When Sr₃Ag₄Sn₇ (No. 12) is calculated with r²SCAN, the NN Ag–Sn separation is 2.74 Å, the closest Sn–Sn contact distance is 2.88 Å, the NN Sr–Sn separation is 3.42 Å and the NN Sr–Ag separation is 3.43 Å.
When Sr3PtSb2 (Pnma) is calculated with r²SCAN shifted to the HSE06 gap with spin–orbit coupling, the n(0) is 3.62, the high-frequency relative permittivity is 13.1, the optical constant n at 589 nm is 3.91, the optical anisotropy Δn in the long-wavelength limit is 0.543, the Δn(589 nm) is 0.188 and the photon energy hν at the 1 per micron onset of direct absorption is 0.56 eV.
We ran r²SCAN on CeCr2Al20 (Fd-3m) and found that its highest phonon frequency ω_max is 421 cm⁻¹, its first moment of the normalized phonon density of states is 238 cm⁻¹, its Debye temperature θD from the average phonon frequency is 456 K, its maximum phonon gap width Δω_max is 13 cm⁻¹, its vibrational energy at 0 K is 44.2 meV/atom and its specific isochoric heat capacity cv at T = 298 K is 0.650 J/g·K.
When CaCoPoO5 (C2/c) is calculated with r²SCAN+U shifted to the HSE06 gap, the calculated absorption onset relative to the band gap is 0.47 eV, the photon energy hν at the 10 per micron onset of direct absorption is 1.95 eV, the α_direct at λ = 589 nm is 18 per μm and the ideal solar cell efficiency for a 0.5 μm thick absorber with direct absorption only is 22.2 %.
When AuBO₂ (No. 122) is calculated with GGA-PBEsol (remark: without LO-TO splitting), the highest Γ-point phonon frequency is 941 cm⁻¹.
We ran r²SCAN+U on NiTa2O6 (Pbcn) (remark: the magnetic order is undecided) and found that its net magnetic moment μ is 0.22 μ_B/atom.
When ordered WTe₁.₅Se₀.₅ (No. 6) is calculated with r²SCAN+rVV10, the shear modulus μ is 23.7 GPa, the Young modulus is 59.6 GPa, the Poisson ratio (ν) is 0.26, the volumetric mass density is 9.00 g/cm³, the bulk modulus under hydrostatic loading is 27.1 GPa and the A^U is 7.7.
When CsPa₃O₂N₄ (No. 11) is calculated with r²SCAN+rVV10, the net magnetic moment μ is 0.00 μ_B/atom.
We ran r²SCAN on Sc₄RhPt₅ (No. 12) and found that its imaginary part of the interband dielectric function at 3 eV is 13 and its imaginary part of the interband dielectric function at 5 eV is 13.
We ran r²SCAN on SrRhAlSi₂ (No. 119) and found that its strontium electric field gradient (Vzz) is -0.48 ×10²¹ V/m², its strontium electric field gradient (EFG) asymmetry parameter is 0.00, its magnitude of e²qQ/h at the Sr site is 3.54 MHz, its highest zero-field quadrupole resonance frequency of the Sr nuclei is 0.589 MHz, its aluminum electric field gradient (Vzz) is -0.52 ×10²¹ V/m² and its aluminum electric field gradient (EFG) asymmetry parameter is 0.00.
We ran r²SCAN on Ce₂PdSi₃ (No. 191) and found that its closest Si–Si contact distance is 2.35 Å, its NN Pd–Si separation is 2.41 Å, its NN Ce–Si separation is 3.18 Å and its NN Ce–Pd separation is 3.20 Å.
When La₃Ge (No. 139) is calculated with AM05, the average DOS within approximately ±0.2 eV of the Fermi level is 1.176 states/eV per atom and the Fermi velocity averaged over the Fermi surface is 4.173 10⁵ m/s.
We ran r²SCAN with HSE06 band edges on interstitial H in In3GaP4 (P-43m) (in the growth that favours it most) and found that its charge-state +1 formation energy (EF at the VB maximum) is 0.85 eV and its charge-state -1 formation energy (EF at the VB maximum) is 3.38 eV.
We ran r²SCAN on BaLaAl2Ge2 (P-3m1) and found that its mean atoms-in-molecules (AIM) charge on Ba is 1.12 e, its mean atoms-in-molecules (AIM) charge on La is 1.35 e, its mean atoms-in-molecules (AIM) charge on Al is 1.03 e and its mean atoms-in-molecules (AIM) charge on Ge is -2.27 e.
We ran Boltzmann equation in the hybrid HSE06 on geikielite (MgTiO₃) (No. 148) and found that its off-diagonal fraction κOD/κL at 300 K from phonon Boltzmann transport at the HSE06 level is 5.22 %, its lattice thermal conductivity anisotropy ratio κ_max/κ_min at 300 K (BTE, HSE06) is 1.09, its lattice contribution to the thermal conductivity at 300 K, minimized over direction (Boltzmann equation, HSE06 hybrid functional) is 10.47 W m-1 K-1, its mode-averaged relative phonon linewidth ⟨Γ/ω⟩ (HSE06 + BTE, 300 K) is 1.92 % and its average lattice thermal conductivity at 300 K (HSE06) is 11.1 W m-1 K-1. As measured, it has a thermal conductivity of 6.7 W/(m K) (ceramic, 298 K, 1.7% porosity).
When Y₂PtSb (No. 38) is calculated with r²SCAN+rVV10, the real part ε1 of the complex permittivity for 633 nm light is 10 and the imaginary relative permittivity (2nk) at 633 nm is 16.